Calculated properties

Q: What does r2SCAN+D4 give for Nd(NH2SO3)3·2H2O (P-1)?
A: The barrier to sliding is 27.79 meV/Å² and the barrier to sliding, at the harder gap if there are two is 27.79 meV/Å².

Q: What does r2SCAN+rVV10 give for NaUCl<sub>6</sub> (C2/m)?
A: The barrier to sliding is 3.85 meV/Å² and the barrier to sliding, at the harder gap if there are two is 3.85 meV/Å².

Q: What does rev-vdW-DF2 give for PtTe (R-3m)?
A: The barrier to sliding is 13.51 meV/Å² and the barrier to sliding, at the harder gap if there are two is 13.51 meV/Å².

Q: What does r2SCAN+rVV10 give for AgCoP<sub>2</sub>S<sub>6</sub> (C2)?
A: The barrier to sliding is 1.38 meV/Å².

Q: What does r2SCAN+D4 give for GaAlIr2Te8 (P2/m)?
A: The barrier to sliding is 10.44 meV/Å² and the barrier to sliding, at the harder gap if there are two is 10.44 meV/Å².

Q: What does r2SCAN+rVV10 give for SnO<sub>2</sub> (P-3m1)?
A: The barrier to sliding is 8.66 meV/Å² and the barrier to sliding, at the harder gap if there are two is 8.66 meV/Å².

Task: estimate the r2SCAN+D4 result for 2H-WS<sub>2</sub> (P6<sub>3</sub>/mmc).
Answer: barrier to sliding 2.33 meV/Å² and barrier to sliding, at the harder gap if there are two 2.33 meV/Å²

Task: estimate the r2SCAN+rVV10 result for USbSe<sub>4</sub> (C2/m).
Answer: barrier to sliding 1.45 meV/Å² and barrier to sliding, at the harder gap if there are two 1.45 meV/Å²

Q: What does r2SCAN+rVV10 give for Hf<sub>2</sub>CI<sub>2</sub> (P-3m1)?
A: The barrier to sliding is 1.98 meV/Å² and the barrier to sliding, at the harder gap if there are two is 1.98 meV/Å².

Q: What does vdW-DF-cx give for BiSbS<sub>4</sub> (Cmc2<sub>1</sub>)?
A: The barrier to sliding is 2.68 meV/Å².

Task: estimate the r2SCAN+D4 result for Sb<sub>2</sub>AsSe (Cm).
Answer: barrier to sliding 2.96 meV/Å² and barrier to sliding, at the harder gap if there are two 2.96 meV/Å²

Task: estimate the r2SCAN+rVV10 result for Nb<sub>3</sub>C<sub>2</sub>Se<sub>2</sub> (P6<sub>3</sub>mc).
Answer: barrier to sliding 1.49 meV/Å² and barrier to sliding, at the harder gap if there are two 1.49 meV/Å²

Task: estimate the optB86b-vdW result for NbTeSe (R3m).
Answer: barrier to sliding 2.41 meV/Å² and barrier to sliding, at the harder gap if there are two 2.41 meV/Å²

Q: What does vdW-DF3-opt2 give for WSeS (Pc)?
A: The barrier to sliding is 1.82 meV/Å².

Task: estimate the r2SCAN+rVV10 result for NiZr<sub>2</sub>Te<sub>4</sub> (P-3m1).
Answer: barrier to sliding 3.21 meV/Å² and barrier to sliding, at the harder gap if there are two 3.21 meV/Å²

Task: estimate the r2SCAN+rVV10 result for TaS3 (P21/m).
Answer: barrier to sliding 3.21 meV/Å² and barrier to sliding, at the harder gap if there are two 3.21 meV/Å²